Computed values

Within r2SCAN meta-GGA, the (101) surface of La3Cu2Sn2 [Immm] (ending in La over Sn) is found to have an E_vac − EF of 2.77 eV.
a (101)-oriented tetragonal Mn3Ni2 surface [P4/mmm] (10.8 Å film) was studied in AM05, where its E_vac − EF equals 3.73 eV.
A (100) film of RuRh8 (about 8 Å thick ({110} on the underlying cubic axes), with Au for the outermost Rh) was studied in HSE06 hybrid DFT, where its E_vac − EF equals 5.18 eV.
Within r2SCAN meta-GGA, a (100)-oriented MnP-type RuAs surface (outermost layer 2 Ru, subsurface As) is found to have an E_vac − EF of 4.49 eV.
Within r²SCAN+rVV10, a (131)-oriented orthorhombic LaOs2B2 surface [Fddd] is found to have an E_vac − EF of 3.70 eV.
Within r2SCAN meta-GGA, a (210)-oriented orthorhombic HfIrGe surface [Pnma] is found to have an E_vac − EF of 4.44 eV.
a (0001)-oriented rhombohedral Th2Mn3Al surface [R-3m] was studied in r2SCAN meta-GGA, where its E_vac − EF equals 3.12 eV.
Within r2SCAN meta-GGA, a (101)-oriented tetragonal Cr3Al4 surface [I4/mmm] (outermost layer Al, subsurface Cr and Al) is found to have an E_vac − EF of 4.22 eV.
Within r2SCAN meta-GGA, a (10-10)-oriented hexagonal Er2NiAs2 surface [P63/mmc] (outermost layer As (out of Er2As), subsurface 2 Er (out of Er2As) and Ni2As2) is found to have an E_vac − EF of 3.90 eV.
Within r2SCAN meta-GGA, the (213) surface of YPt2B2C [I4/mmm] is found to have an E_vac − EF of 3.98 eV.
Within r2SCAN meta-GGA, a (101)-oriented tetragonal CaHf2Rh3 surface [P4/mmm] (outermost layer half a layer of CaRh, subsurface Rh) is found to have an E_vac − EF of 3.27 eV.
a (110)-oriented tetragonal RhPt2Ni2Al5 surface [P4/mmm] (8.3 Å film) was studied in DFT (PBEsol), where its E_vac − EF equals 4.85 eV.
Within r²SCAN+rVV10, a (1-10)-oriented triclinic Na13Cd2 surface [P-1] is found to have an E_vac − EF of 2.73 eV.
Within HSEsol, a (10-10)-oriented slab of Y2RhGa3 (about 14 Å thick (on the ordered crystal's own axes), with Pb for the outermost Ga) is found to have an E_vac − EF of 3.27 eV.
Within r2SCAN meta-GGA, a (21-1)-oriented monoclinic Ti5N2 surface [C2/c] is found to have an E_vac − EF of 3.22 eV.
Within DFT (PBEsol), a (101)-oriented tetragonal Ta5Nb4Pt surface [P4/mmm] (9.6 Å film) is found to have an E_vac − EF of 3.69 eV.
a (100)-oriented monoclinic BiSc6S3 surface [P21/m] (outermost layer Bi, subsurface Sc) was studied in r2SCAN meta-GGA, where its E_vac − EF equals 3.39 eV.
a (010)-oriented orthorhombic Ti3CN2 surface [Cmcm] (12.7 Å film) was studied in DFT (PBEsol), where its E_vac − EF equals 3.45 eV.
The (121) surface of Sc3Cu4Ge4 [Immm] was studied in r2SCAN meta-GGA, where its E_vac − EF equals 4.33 eV.
Within HSE06 hybrid DFT, a (100)-oriented tetragonal PtNi4Cu4 surface [I4/mmm] (15.2 Å film) (remark: doubtful) is found to have an E_vac − EF of 4.17 eV.
Within r2SCAN meta-GGA, a (10-10)-oriented hexagonal TmMn2 surface [P63/mmc] (outermost layer Tm2Mn, subsurface Mn) is found to have an E_vac − EF of 3.51 eV.
Within r2SCAN meta-GGA, the (10-14) surface of Sc3B4O [P63/mmc] is found to have an E_vac − EF of 3.27 eV.
The (100) surface of ZrMnP [Pnma] (ending in Zr over Mn) was studied in r2SCAN meta-GGA, where its E_vac − EF equals 3.32 eV.
Within r2SCAN meta-GGA, a (011)-oriented orthorhombic Mo2CoB2 surface [Immm] (outermost layer half a layer of Co, subsurface MoB) is found to have an E_vac − EF of 4.39 eV.